DFT results

At the r²SCAN+rVV10 level, Rh(100)/1L GaSe shows a W_ad (unrelaxed) of 1.31 J m⁻², an interfacial spacing of 2.25 Å, a WF of the contact of 5.19 eV and an E_vac(with sheet) − E_vac(without sheet) of -0.772 eV.